Computed values

Q: What does r²SCAN, harmonic give for B1 ScAs (at: L)?
A: The upper-to-lower edge frequency ratio of the lowest phonon band gap (r2SCAN, 1 if no gap) is 1, the E_ZPE (r2SCAN) is 34.7 meV atom⁻¹, the entropy of lattice vibrations at 298 K at the r2SCAN level is 59.4 J/(mol K) and the lowest phonon wavenumber at q = L (r2SCAN meta-GGA, < 0 if imaginary) is 167 1/cm.